Task: estimate the r²SCAN+rVV10 result for Sr3SbSe4 (I4/mmm).
Answer: mean Bader charge on strontium atoms 1.51 e, mean Bader charge on antimony atoms 0.56 e and mean Bader charge on selenium atoms -1.27 e

Task: estimate the DFT (r2SCAN) result for V6NiGe (Pm-3).
Answer: mean Bader charge on vanadium atoms 0.48 e, mean Bader charge on nickel atoms -1.42 e and mean Bader charge on germanium atoms -1.43 e

Task: estimate the DFT (r2SCAN) result for Nd3NiGa10 (Pmmm, no. 47).
Answer: mean Bader charge on neodymium atoms 1.45 e, mean Bader charge on nickel atoms -0.58 e and mean Bader charge on gallium atoms -0.38 e

Task: estimate the DFT (r2SCAN) result for Sc4Pt2ZnGa (R-3m, no. 166).
Answer: mean Bader charge on scandium atoms 1.59 e, mean Bader charge on platinum atoms -2.29 e, mean Bader charge on zinc atoms -0.78 e and mean Bader charge on gallium atoms -0.99 e

Q: What does DFT (r2SCAN) give for Sr2Ni3RhSb4 (P-4m2, no. 115)?
A: The mean Bader charge on strontium atoms is 1.40 e, the mean Bader charge on nickel atoms is -0.34 e, the mean Bader charge on rhodium atoms is -0.72 e and the mean Bader charge on antimony atoms is -0.26 e.

Q: What does DFT (r2SCAN) give for Fe5Ga2B2 (Cmce, no. 64)?
A: The mean Bader charge on iron atoms is 0.30 e, the mean Bader charge on gallium atoms is -0.07 e and the mean Bader charge on boron atoms is -0.68 e.

Q: What does DFT (r2SCAN) give for Sr2LaIr9 (R-3m, no. 166)?
A: The mean Bader charge on strontium atoms is 1.34 e, the mean Bader charge on lanthanum atoms is 1.68 e and the mean Bader charge on iridium atoms is -0.48 e.

Q: What does DFT (r2SCAN) give for ordered CaSn0.5Ge0.5 (P21/m, no. 11)?
A: The mean Bader charge on calcium atoms is 1.35 e, the mean Bader charge on tin atoms is -1.22 e and the mean Bader charge on germanium atoms is -1.49 e.